Calculated properties

Cd2S4Si (I-42m) / r²SCAN+U, scaled to measurement / energy of Mn²⁺'s emission from r2SCAN+U: 1.90 eV
SrZnO2 (strontium zinc oxide) (Pnma) / r²SCAN+U, scaled to measurement / energy of Mn²⁺'s emission from r2SCAN+U: 2.18 eV
Br4CdPb (P212121) / r²SCAN+U, scaled to measurement / energy of Mn²⁺'s emission from r2SCAN+U: 2.29 eV
ClNZn2 (Pna21) / r²SCAN+U, scaled to measurement / energy of Mn²⁺'s emission from r2SCAN+U: 2.27 eV
SrMgP2O7 (P21/c) / r²SCAN+U, scaled to measurement / energy of Mn²⁺'s emission from r2SCAN+U: 1.84 eV